[r²SCAN] hexagonal AlFe2Y (P6_3/mmc, No. 194): cell volume V (24 atoms) = 397.2 Å³
[MACE-MPA-0 (machine-learned potential)] tetragonal CuCe2O4 (I4/mmm, No. 139): cell volume V (Z = 2) = 188.0 Å³
[PET-OMAD-S+D3(BJ) (machine-learned potential)] monoclinic zirconium chloride (ZrCl4) (P2/c, No. 13): cell volume V = 256.2 Å³, number of formula units Z = 2
[GGA-PBEsol] cubic TaSrO3: cell volume V = 65.10 Å³, number of atoms in the cell = 5, volume per atom = 13.02 Å³
[GGA-PBE] cubic ZrHfBa2O6 (Fm-3m, No. 225): cell volume V = 600.6 Å³, number of formula units Z = 4
[HSE06+D3] trigonal Ga2Mg2S2Se3 (P-3m1, No. 164): cell volume V (9 atoms) = 198.5 Å³, volume per atom = 22.06 Å³
[BLYP] alpha-bismuth orthotantalate: cell volume V = 358.3 Å³, number of atoms in the cell = 24
[r2SCAN+U] alpha-dicobalt diphosphate (P2_1/c, No. 14): cell volume V = 487.1 Å³, number of formula units Z = 4